Simulation summary

Calculations on Al₂In₂N₃As [Cmm2] (in the unit cell of Ga₂Al₂N₃As) with r²SCAN (remark: without LO-TO splitting) yield a highest optical phonon frequency at Γ of 745 cm-1.